[HSE06] LaPtAl4Ge2 (R-3m): volume of the unit cell (hexagonal axes, 24 atoms) = 490.7 Å³
[PET-OMAD-S (machine-learned potential)] ordered Ga0.4Al0.6As (Cm): volume of the unit cell = 456.9 Å³, number of atoms in the cell = 20, volume per atom = 22.85 Å³
[PET-OMAD-S (machine-learned potential)] BiInS2Te (Imm2): volume of the unit cell (20 atoms) = 653.5 Å³
[GGA-PBEsol] BaIrRh2In4 (C2/m): volume of the unit cell = 352.1 Å³, number of atoms in the cell = 16